{"formula": "rock-salt SmTe", "case": "4f electrons not frozen in the core", "xc": "PBE+U", "longitudinal speed of sound [km/s]": 3.14, "transverse speed of sound [km/s]": 1.86, "Debye temperature [K]": 181, "lab value": "Debye temperature 151 K (NaCl type, 298 K, diffraction, X-ray Debye-Waller factors)"}
{"formula": "CdP2Si chalcopyrite", "xc": "SCAN", "longitudinal speed of sound [km/s]": 6.00, "transverse speed of sound [km/s]": 3.32, "Debye temperature [K]": 395, "lab value": "Debye temperature 282 K (chalcopyrite)"}